Calculated properties

Mg8SrBa3 in R3m by r2SCAN meta-GGA => interband ε2 at 3 eV 6.7, interband ε2 at 5 eV 1.9
Co4LaCaAs4 in P4/mmm by r2SCAN meta-GGA => on-site magnetic moment m_La 0.04 μB, on-site magnetic moment m_Co 0.95 μB
Cd3Rb4Cl10 in I4/mmm by r2SCAN+rVV10 => splitting of the top two valence bands 0.00 eV
BiGaPd2Hf2 in I-42d by r2SCAN meta-GGA => hole effective mass in the ab plane 0.65 m₀, hole effective mass along the c axis 0.66 m₀
PbPd2La2 in P4/mbm by r2SCAN meta-GGA => position of the reflectivity dip 530 nm, reflectance at the local minimum of the reflection spectrum 43 %
Rb2LiAlH6 in Fm-3m by TASK => hole conductivity effective mass (directional harmonic mean) 0.834 m₀, median energy of optical excitations 9.576 eV
CoAl(110) on Ta-ended TaN(10−12) (tungsten carbide structure) by r2SCAN+rVV10 => separation work 3.75 J/m2, effective work of adhesion min(W_sep, 2γ_metal) 3.75 J/m2, Young contact angle θY 66 deg, equilibrium interface separation deq 2.03 Å
PtK3H5 in P4/mbm, substitutional iron impurity at the platinum site, sublattice concentration 1/4 by SCAN (remark: doubtful: it includes the strain energy of another functional's geometry) => substitutional energy 2.96 eV
B2 YIr in Pm-3m by r2SCAN meta-GGA (remark: the magnetic order is undecided) => net magnetization 0.00 μB/atom
MgHfN2 in I41/amd, holes by r2SCAN + SOC => maximum power factor divided by relaxation time at room temperature with a Seebeck coefficient magnitude of at least 100 μV/K 6.1 ×10¹⁰ W/(m K² s), maximum power factor divided by relaxation time at 600 K with a Seebeck coefficient magnitude of at least 100 μV/K 27 ×10¹⁰ W/(m K² s)
Ni4YAs2 in P4_2/mnm by r2SCAN meta-GGA => Y 4d PDOS at EF (states/eV/Y atom) 0.53, Ni 3d PDOS at EF (states/eV/Ni atom) 0.90, As 4s PDOS at EF (states/eV/As atom) 0.022, As 4p PDOS at EF (states/eV/As atom) 0.38
V2Ru5Si in Pbam by r2SCAN meta-GGA => unscreened free-carrier plasma energy ħω_p 2.84 eV, unscreened plasma energy (minimum over polarisation directions) 2.41 eV, lowest plasmon excitation energy 17.66 eV, solar absorptivity of the opaque material 36 %, visible light transmittance of a 10 nm film 8 %, spectral extent of optical hyperbolicity 0.00 eV
Te in place of Si at the interface of C54-TiSi2(311) on Si(111), 1.3×10¹⁴ per cm² by r2SCAN meta-GGA (remark: the contact is strongly strained; an idealized interface; this method failed its lab check) => segregation energy from bulk Si -1.79 eV, difference in dopant formation energy, interface minus bulk C54-TiSi2 -0.64 eV, ΔE_part (C54-TiSi2 − Si) -1.15 eV
C4H8ClCuOS in P21/c by r2SCAN+rVV10 => ΔE_hull 141 meV/atom, cohesive energy of the solid 4.10 eV/atom, density 2.13 g cm⁻³
LaCaTe2 in R-3m by r2SCAN+rVV10 => nearest-neighbour bond length d(Ca–Te) 3.15 Å, nearest-neighbour bond length d(La–Te) 3.25 Å
MgCa2Li4Si2N6 in C2/m, substitutional chromium impurity at the magnesium site by DD-RSH-CAM (remark: further charges may be stable) => (2+/+) level's depth below the conduction band minimum 5.52 eV, (+/0) level relative to the valence band maximum 1.51 eV, (+/0) level's depth below the conduction band minimum 4.03 eV, (0/-) level relative to the valence band maximum 5.46 eV